Task: estimate the DFT-r2SCAN result for Hf3CoN (space group Cmcm).
Answer: convex hull distance ΔE_hull 0.0 meV atom⁻¹, E_coh 6.73 eV per atom, D(EF) 0.35 per eV per atom, γ_band 4.15 mJ/(mol K²), density ρ 13.06 g cm⁻³ and formation energy with SOC -1.009 eV per atom

Q: What does DFT-r2SCAN give for Ni3GeS (space group Pmc21)?
A: The convex hull distance ΔE_hull is 40 meV atom⁻¹, the E_coh is 4.47 eV per atom, the D(EF) is 0.49 per eV per atom, the γ_band is 5.75 mJ/(mol K²) and the density ρ is 6.91 g cm⁻³.